DFT results

r²SCAN with spin–orbit coupling run on cubic Sc2Pt2O7 (Fd-3m), conduction-band electrons finished: Seebeck coefficient at 300 K and a carrier concentration of 1e+18 cm⁻³ = -562 μV K⁻¹, Seebeck coefficient at 300 K and a carrier concentration of 1e+19 cm⁻³ = -365 μV K⁻¹, Seebeck coefficient at 300 K and a carrier concentration of 1e+20 cm⁻³ = -178 μV K⁻¹, Seebeck coefficient at 300 K and a carrier concentration of 1e+21 cm⁻³ = -50 μV K⁻¹
r2SCAN run on cubic double perovskite strontium zinc tungstate (remark: has imaginary modes) finished: frequency of the most unstable phonon mode = -133 cm⁻¹, ω_max = 873 cm⁻¹
PBEsol run on rhombohedral In2CaP2 (R-3m) finished: lowest Γ-point phonon frequency excluding acoustic modes (imaginary reported as negative) = 63.61 cm⁻¹
r²SCAN+rVV10 run on Ca3CdCl8 (R-3m) finished: shortest Cd–Cl bond length = 2.66 angstrom, shortest Ca–Cl bond length = 2.71 angstrom
r2SCAN run on tetragonal RuMnRbAs2 (I-4m2) finished: calculated energy band gap = 0.00 eV
r2SCAN run on monoclinic CuTbS2 (P21/c), 300 K finished: κ_ph = 2.0 W/(m K), κ_L (isotopically pure) = 2.0 W/(m K), κ_L at 100 nm grain size = 1.4 W/(m K), phononic thermal diffusivity = 0.99 mm²/s, constant-volume volumetric heat capacity ρc_v = 2.06 MJ/(m³ K), heat-capacity-weighted anharmonic phonon linewidth as a percentage of frequency = 4.2
r2SCAN run on barium tetragermanate-type BaSi4O9 (P321) (remark: without LO-TO splitting) finished: highest Γ-point phonon frequency = 1075 cm⁻¹
MS0 run on orthorhombic AlFeMn2Ta2 (Cmcm) finished: net magnetization = 0.53 Bohr magnetons per atom
HSE06 run on Sc2Zr2O7 (C2/m) finished: calculated energy band gap = 5.95 eV
r2SCAN run on Zn2OS (I-42d) finished: bulk modulus divided by modulus of rigidity = 2.78, longitudinal elastic wave velocity (v_l) = 5.73 km/s, shear sound velocity = 2.82 km/s, mean sound velocity v_m = 3.17 km/s, T_D = 381 K, minimum lattice thermal conductivity = 1.0 W/(m K)
PBEsol run on trigonal lithium hexafluorostannate (P-31m), at the lattice parameters of Li2PbF6 finished: calculated energy band gap = 5.11 eV
r²SCAN with HSE06 band edges run on trigonal Al3Sr3Ge2SbO14 (P321), Si replacing Sb (SiSb), in the growth environment that most promotes this defect (remark: further charges may be stable) finished: defect formation energy E^f for a mid-gap Fermi level = 1.74 eV
PBEsol with spin–orbit coupling run on tetragonal Sn2CuZr (P4/nmm) finished: electrical resistivity along the a axis at 300 K = 26 μΩ cm, ρ_c(300 K) = 46 μΩ cm
r2SCAN run on monoclinic PbBaSr2Te4 (P2/m) finished: crystallographic density D_x = 5.524 g/cm^3, average nearest-neighbor distance = 3.352 angstrom, unit cell dimension a = 8.273 angstrom, length of lattice vector b = 4.782 angstrom, lattice parameter c = 8.302 angstrom, cell angle beta (conventional cell) = 109.4 °
r²SCAN with HSE06 band edges run on monoclinic GaIn7O12 (C2/c), N replacing O (NO), 8f site at (0.1, 0.13, 0.74) finished: ε(3+/2+) − E_v = 1.15 eV, E_c − ε(3+/2+) = 1.51 eV, ε(0/−) − E_v = 1.91 eV, E_c − ε(0/−) = 0.75 eV
r²SCAN+rVV10 on a learned potential's paths run on orthorhombic Zn2TeO3Br2 (Pccn), Zn interstitial migration, ion charge: 2, path: the easiest that leads in all three directions finished: migration energy for three-dimensional diffusion = 0.83 eV